Computed values

Within r2SCAN+rVV10, the (010) surface of montroydite (HgO) in Pnma (ending in HgO over HgO) is found to have an isotropic surface stress f (tensile positive) of 0.5 N/m. A (110) slab of U<sub>3</sub>Si<sub>2</sub>C<sub>2</sub> in I4/mmm (terminated by U<sub>3</sub>Si<sub>2</sub>C<sub>2</sub> over U<sub>3</sub>Si<sub>2</sub>C<sub>2</sub>) was studied in r2SCAN, where its isotropic surface stress f (tensile positive) equals 1.4 N/m. Within r2SCAN, a (100) slab of zinc-blende CdS (terminated by a half-occupied layer of Cd over S) is found to have an isotropic surface stress f (tensile positive) of -0.2 N/m. A (111) slab of C<sub>24</sub>H<sub>32</sub>CuN<sub>4</sub>O<sub>6</sub> in P-1 (terminated by H over a half-occupied layer of H, C (out of CH), C (out of CH), H, a half-occupied layer of C, C, H, H (out of CH), H (out of CH), C, CO, a half-occupied layer of H and C<sub>2</sub>H<sub>3</sub>ON) was studied in r2SCAN+rVV10, where its isotropic surface stress f (tensile positive) equals 0.1 N/m. Within r2SCAN, the (001) surface of MoAl3 in C2/m (ending in Al over Al and Mo) is found to have an isotropic surface stress f (tensile positive) of 1.1 N/m. A (001) slab of Y<sub>3</sub>Ga<sub>9</sub>Al<sub>2</sub> in Immm (terminated by Y over 2 Ga) was studied in r2SCAN, where its isotropic surface stress f (tensile positive) equals 1.1 N/m. A (100) slab of Sc<sub>4</sub>Co<sub>7</sub>Ge<sub>6</sub> in Im-3m (terminated by a half-occupied layer of Sc<sub>4</sub>Co<sub>2</sub> over Ge) was studied in r2SCAN, where its isotropic surface stress f (tensile positive) equals 1.3 N/m.